crystal, space group, method, remark, total moment μ_tot [μB per formula unit]
IrF4, Fdd2, HSE12s, -, 1.0
Co2Ir, I4/mcm, PBEsol, doubtful; another spin order may be lower, 3.51
TiBeN2, P-4m2, r²SCAN+rVV10, -, 0.00
CsRh16Al12As4, P4/mmm, r²SCAN, -, 0.00
Pt3TiSc2, Immm, PBEsol, -, 0.00
L12 IrMn3, Pm-3m, HSEsol, -, 4.13
inverse trirutile Cr2TeO6, -, r²SCAN+U, -, 0.00
RuTaO4, Cmmm, r²SCAN, the magnetic order is undecided, 1.03
Mn4LuSi2, P42/mnm, PBE, -, 0.00
MnPtHf, I4mm, HISS, -, 0.00
NbZrC2, C2/m, r²SCAN, -, 0.00
CdMg14CuO16, Pmmm, r²SCAN+U, -, 0.00